Computed values

N$_6$Sn$_3$W (Cmc2$_1$, no. 36) / r²SCAN / unit cell volume: 513.5 Å³ / number of atoms in the cell: 40 / volume per atom: 12.84 Å³
HfMoN$_2$ (P$\bar{6}$m2, no. 187) / GGA-PBEsol / conventional cell volume: 42.81 Å³ / number of atoms in the cell: 4
Sn2SiGe5 (Cm) / vdW-DF3-opt2 / cell volume: 404.5 Å³ / number of formula units Z: 2 / volume per atom: 25.28 Å³
MnRu$_2$Ta (P4/mmm, no. 123) / MACE-MPA-0 (machine-learned potential) / unit cell volume: 59.03 Å³ / number of atoms in the cell: 4 / volume per atom: 14.76 Å³
InNi$_2$Zn (P6$_3$/mmc, no. 194) / r²SCAN / volume of the conventional unit cell: 112.6 Å³ / number of formula units Z: 2 / volume per atom: 14.07 Å³
MgSc$_2$Sn (P4/mmm, no. 123) / r²SCAN / cell volume (4 atoms): 89.20 Å³ / volume per atom: 22.30 Å³
LiNiO2 (P21/c) / r2SCAN+U / volume of the conventional unit cell: 132.2 Å³ / number of formula units Z: 4
Ca$_2$Sr$_5$Zn (Pbam, no. 55) / r²SCAN / volume of the conventional unit cell: 741.3 Å³ / number of formula units Z: 2